Computed values

| formula | symmetry | functional | result |
|---|---|---|---|
| Fe4NiPt4 | I4/mmm | r²SCAN + spin-orbit coupling | magnetic anisotropy constant -5.86 MJ/m³; magnetic anisotropy energy -0.90 meV per magnetic atom; spin magnetisation 1.41 T |
| MnTl2NaCl6 | I4/m | r²SCAN + spin-orbit coupling | magnetic anisotropy constant 0.27 MJ/m³; magnetic anisotropy energy 0.42 meV per magnetic atom; spin magnetisation 0.19 T |
| Zr4TiZn3 | P4/mmm | r²SCAN + spin-orbit coupling | magnetic anisotropy constant 0.054 MJ/m³; magnetic anisotropy energy 0.051 meV per magnetic atom |